r2SCAN with spin–orbit coupling gives conduction electrons in TaCoGe [Pnma] (remark: The undoped crystal's own electrons and holes change the coefficient by 10 μV/K or more up to 10²¹ per cm³ at 300 K, up to 10²¹ at 600 K and up to 10²¹ at 900 K, and the second set's often at heavier doping and lower temperature too. Those values, of which some even have their sign reversed, hang on the overlap, and on giving electrons and holes the same relaxation time. HSE06 gives these bands no gap) a (S²σ/τ)_max at T = 300 K of 3.2 ×10¹⁰ W/(m K² s), a (S²σ/τ)_max at T = 600 K of 5.1 ×10¹⁰ W/(m K² s) and a (S²σ/τ)_max at T = 900 K of 4.6 ×10¹⁰ W/(m K² s).

r2SCAN with spin–orbit coupling predicts that conduction electrons in La₂O₂(O₂) [C2/m] has a (S²σ/τ)_max at T = 300 K of 13 ×10¹⁰ W/(m K² s), a (S²σ/τ)_max at T = 600 K of 35 ×10¹⁰ W/(m K² s) and a (S²σ/τ)_max at T = 900 K of 54 ×10¹⁰ W/(m K² s).

HSE06 with spin–orbit coupling gives conduction electrons in Mg₃SeS₂ [Immm] a (S²σ/τ)_max at T = 300 K of 7.3 ×10¹⁰ W/(m K² s), a (S²σ/τ)_max at T = 600 K of 20 ×10¹⁰ W/(m K² s) and a (S²σ/τ)_max at T = 900 K of 37 ×10¹⁰ W/(m K² s).

r2SCAN with spin–orbit coupling predicts that conduction electrons in scandium oxysulfide (Sc₂O₂S) [P3̄m1] has a (S²σ/τ)_max at T = 300 K of 7.7 ×10¹⁰ W/(m K² s), a (S²σ/τ)_max at T = 600 K of 21 ×10¹⁰ W/(m K² s) and a (S²σ/τ)_max at T = 900 K of 35 ×10¹⁰ W/(m K² s).

r2SCAN with spin–orbit coupling predicts that holes in the valence band of tritin tetroxide (Sn₃O₄) [P2₁/c] has a (S²σ/τ)_max at T = 300 K of 20 ×10¹⁰ W/(m K² s), a (S²σ/τ)_max at T = 600 K of 41 ×10¹⁰ W/(m K² s) and a (S²σ/τ)_max at T = 900 K of 55 ×10¹⁰ W/(m K² s).

r2SCAN with spin–orbit coupling predicts that conduction electrons in Li₈PtO₆ [R3̄] has a (S²σ/τ)_max at T = 300 K of 19 ×10¹⁰ W/(m K² s), a (S²σ/τ)_max at T = 600 K of 25 ×10¹⁰ W/(m K² s) and a (S²σ/τ)_max at T = 900 K of 23 ×10¹⁰ W/(m K² s).

HSE06 with spin–orbit coupling predicts that conduction electrons in Ba₂Zr₃O₈ [C2/m] has a peak relaxation-time-normalized power factor at 300 K with S at least 100 μV K⁻¹ in absolute value of 6.8 ×10¹⁰ W/(m K² s).

r2SCAN with spin–orbit coupling predicts that conduction electrons in zircon-type scandium vanadate [I4₁/amd] has a (S²σ/τ)_max at T = 300 K of 4.4 ×10¹⁰ W/(m K² s), a (S²σ/τ)_max at T = 600 K of 12 ×10¹⁰ W/(m K² s) and a (S²σ/τ)_max at T = 900 K of 20 ×10¹⁰ W/(m K² s).

HSE06 with spin–orbit coupling predicts that holes in the valence band of Ba₂Cu₂ThS₅ [C2/m] has a (S²σ/τ)_max at T = 300 K of 12 ×10¹⁰ W/(m K² s), a (S²σ/τ)_max at T = 600 K of 24 ×10¹⁰ W/(m K² s) and a (S²σ/τ)_max at T = 900 K of 32 ×10¹⁰ W/(m K² s).

HSE06 with spin–orbit coupling predicts that holes in the valence band of BaAgSeF [P4/nmm] has a peak relaxation-time-normalized power factor at 300 K with S at least 100 μV K⁻¹ in absolute value of 5.5 ×10¹⁰ W/(m K² s).

HSE06 with spin–orbit coupling gives holes in the valence band of AgHg₂BSe₄ [I4̄] a (S²σ/τ)_max at T = 300 K of 20 ×10¹⁰ W/(m K² s), a (S²σ/τ)_max at T = 600 K of 49 ×10¹⁰ W/(m K² s) and a (S²σ/τ)_max at T = 900 K of 67 ×10¹⁰ W/(m K² s).

r2SCAN with spin–orbit coupling predicts that holes in the valence band of alpha-tellurium dioxide has a (S²σ/τ)_max at T = 300 K of 24 ×10¹⁰ W/(m K² s), a (S²σ/τ)_max at T = 600 K of 43 ×10¹⁰ W/(m K² s) and a (S²σ/τ)_max at T = 900 K of 52 ×10¹⁰ W/(m K² s).